CaMg$_{4}$Au$_{2}$ (P4$_{2}$/mnm) by DFT-PBEsol => volume of the unit cell 303.4 Å³, number of atoms in the cell 14
monazite-type SrSeO$_{4}$ by DFT-PBE => volume of the unit cell 367.4 Å³, number of formula units Z 4
Sc$_{8}$C$_{2}$BiPb$_{3}$ (Amm2) by hybrid DFT (HSE06) => volume of the unit cell (Z = 2) 603.9 Å³, volume per atom 21.57 Å³
BaAu$_{2}$SnTe$_{4}$ (I222) by WC => volume of the unit cell (16 atoms) 525.4 Å³
HfW$_{2}$Sn (P2$_{1}$/m) by DFT-PBEsol => volume of the unit cell (8 atoms) 146.6 Å³
TiV$_{2}$Ga$_{3}$ (Cmmm) by hybrid DFT (HSE06) => volume of the unit cell 171.4 Å³, number of atoms in the cell 12, volume per atom 14.28 Å³
Y$_{2}$In$_{3}$N$_{5}$ (Cmc2$_{1}$) by DFT (r2SCAN) => volume of the unit cell (40 atoms) 615.2 Å³
TiP2Se6 (R3) by r2SCAN+rVV10 => volume of the unit cell (hexagonal axes, Z = 3) 694.4 Å³
Nb$_{2}$CN (P4/mmm) by DFT-PBE => volume of the unit cell (4 atoms) 44.07 Å³, volume per atom 11.02 Å³
RbCuTiTe$_{3}$ (Pnna) by r2SCANh => volume of the unit cell 821.0 Å³, number of atoms in the cell 24
AuInSn$_{2}$ (P4mm) by DFT-PBEsol => volume of the unit cell 93.13 Å³, number of formula units Z 1, volume per atom 23.28 Å³
Ba$_{2}$Ag$_{2}$S$_{2}$Se (C2/m) by DFT (r2SCAN) => volume of the unit cell 400.2 Å³, number of atoms in the cell 14, volume per atom 28.58 Å³
CsBi$_{2}$ (Fd$\bar{3}$m) by PET-OMAD-S (machine-learned potential) => volume of the unit cell (Z = 8) 889.4 Å³, volume per atom 37.06 Å³
Zn$_{6}$S$_{4}$SeTe (P3m1) by Stillinger-Weber (force field) => volume of the unit cell (Z = 1) 264.3 Å³, volume per atom 22.02 Å³
IrCuN$_{4}$ (Cmmm) by SevenNet-l3i5 (machine-learned potential) => volume of the unit cell (Z = 2) 126.3 Å³
Ni$_{2}$AlO$_{4}$ (Fd$\bar{3}$m) by PET-OMat-S (machine-learned potential) => volume of the unit cell (56 atoms) 550.4 Å³
Sc$_{3}$Ru$_{2}$Cu (P4/mmm) by DFT (r2SCAN) => volume of the unit cell 99.25 Å³, number of atoms in the cell 6, volume per atom 16.54 Å³
Ba$_{2}$SrAg (P4mm) by hybrid DFT (HSE06) => volume of the unit cell 190.7 Å³, number of atoms in the cell 4
HgBO2 (C2/c) by DFT (r2SCAN) => volume of the unit cell 490.6 Å³, number of atoms in the cell 32
Mn$_{8}$Si (I4/mmm) by DFT (r2SCAN) => volume of the unit cell (Z = 2) 190.3 Å³, volume per atom 10.57 Å³
SiAsH (P3m1) by DFT (r2SCAN) => volume of the unit cell (Z = 1) 61.77 Å³
TiPt$_{2}$Al$_{4}$ (R$\bar{3}$m) by DFT (r2SCAN) => volume of the unit cell (hexagonal axes, 21 atoms) 330.6 Å³
La$_{2}$FeAlO$_{6}$ (C2/m) by MACE-MPA-0 (machine-learned potential) => volume of the unit cell (Z = 2) 237.3 Å³, volume per atom 11.87 Å³
AlB2-type HfB$_{2}$ by vdW-DF-cx => volume of the unit cell (3 atoms) 29.52 Å³